Computed values

Within r²SCAN+rVV10, Pu2SbTe (space group P4/mmm) is found to have a band centre from the Fermi level (filled shells, Sb 5p) of -2.05 eV, an electrons per atom (filled shells, Te 5s) of 1.5, a band centre from the Fermi level (filled shells, Te 5s) of -11.84 eV, an electrons per atom (filled shells, Te 5p) of 4.2 and a band centre from the Fermi level (filled shells, Te 5p) of -3.56 eV.
BiSn4Te2Se (space group P2/m) was studied in r²SCAN+rVV10, where its band centre from the Fermi level (filled shells, Se 4p) equals -3.18 eV.
BiZrS2 (space group R-3m) was studied in r²SCAN, where its band centre from the Fermi level (filled shells, S 3p) equals -4.10 eV.
RhTe2S6 (space group C2/m) was studied in r²SCAN+rVV10, where its band centre from the Fermi level (filled shells, S 3p) equals -3.15 eV.